Simulation summary

According to r2SCAN+U, K4La3PuO8 (space group R-3m) has a V$_{zz}$(La) of 19.1 ×10²¹ V/m², an asymmetry parameter of the electric field gradient at La of 0.11, a magnitude of e²qQ/h at the La site of 95.0 MHz and a frequency of the uppermost La NQR line of 20.3 MHz.
At the PET-MAD-S 1.6 (machine-learned potential) level, Ta2AuAl (space group I4/mmm) shows a Voigt–Reuss–Hill shear modulus of 54.85 GPa, a Young's modulus E in the Hill approximation of 149.8 GPa and a ν$_{VRH}$ of 0.365.
At the DFT (PBEsol) level, the monoclinic BaPdIn (110) surface (space group C2/m) (thickness t = 8.8 Å) shows an electronic density of states near the Fermi level (within about 0.2 eV) of 0.726 states/eV per atom.
According to r2SCAN+rVV10, monoclinic Cs$_{2}$SnSe$_{4}$ (space group C2/m) has a convex hull distance ΔE$_{hull}$ of 10 meV per atom, a cohesive energy of the solid of 3.21 eV/atom, a mass density of 4.42 g/cm³ and a formation energy E$_{f}$ calculated with spin–orbit coupling (SOC) of -0.947 eV/atom.